Calculated properties

AgAuP₃ (C2/m, No. 12), n-type conduction / r2SCAN + spin-orbit coupling (remark: The undoped crystal's own electrons and holes change the coefficient by 10 μV/K or more up to 10¹⁸ per cm³ at 300 K, up to 10¹⁹ at 600 K and up to 10¹⁹ at 900 K, and the second set's often at heavier doping and lower temperature too. Those values hang on the gap, and on giving electrons and holes the same relaxation time. r2SCAN usually makes a gap too narrow. HSE06 gives these bands a gap of 0.56 eV) / maximum power factor per unit relaxation time (PF/τ) for Seebeck magnitudes ≥ 100 μV/K at 300 K 3.8 ×10¹⁰ W/(m K² s) / maximum power factor per unit relaxation time (PF/τ) for Seebeck magnitudes ≥ 100 μV/K at 600 K 10 ×10¹⁰ W/(m K² s) / maximum power factor per unit relaxation time (PF/τ) for Seebeck magnitudes ≥ 100 μV/K at 900 K 40 ×10¹⁰ W/(m K² s)
AgCuTe₃Ti (C2/m, No. 12), n-type conduction / HSE06 + spin-orbit coupling / maximum S²σ/τ at 300 K 8.7 ×10¹⁰ W/(m K² s) / maximum S²σ/τ at 600 K 17 ×10¹⁰ W/(m K² s) / maximum S²σ/τ at 900 K 22 ×10¹⁰ W/(m K² s)